{"compound": "CsGaSe3 (cesium gallium selenide)", "space_group": "P2_1/c", "system": "Sb dopant on a Se site, site 4e at 0.05 0.68 0.86, in the growth that favours it most", "method": "r2SCAN+rVV10 with HSE06 band edges", "remark": "further charges may be stable", "formation energy at the VBM for charge state +1 [eV]": 1.05, "formation energy at the VBM for charge state 0 [eV]": 1.93, "formation energy at the VBM for charge state -1 [eV]": 2.81}
{"compound": "rock salt magnesium monosulfide", "system": "O dopant on a S site, in the growth that favours it most", "method": "r2SCAN with HSE06 band edges", "formation energy at the VBM for charge state +2 [eV]": 1.42, "formation energy at the VBM for charge state +1 [eV]": 1.39, "formation energy at the VBM for charge state 0 [eV]": 1.46, "formation energy at the VBM for charge state -1 [eV]": 5.66, "formation energy at the VBM for charge state -2 [eV]": 9.88}
{"compound": "Ti3Sn7O20 (titanium tin oxide)", "space_group": "Cmmm", "system": "O-site vacancy, site 8o at 0.2 0 0.3, in the growth that favours it most", "method": "r2SCAN with HSE06 band edges", "remark": "further charges may be stable", "formation energy at the VBM for charge state +2 [eV]": -3.17, "formation energy at the VBM for charge state +1 [eV]": -0.75, "formation energy at the VBM for charge state 0 [eV]": 1.51}
{"compound": "scandium sesquiselenide", "space_group": "C2/m", "system": "H in an interstitial position, in the growth that favours it most", "method": "r2SCAN with HSE06 band edges", "formation energy at the VBM for charge state +1 [eV]": 0.69, "formation energy at the VBM for charge state -1 [eV]": 3.06}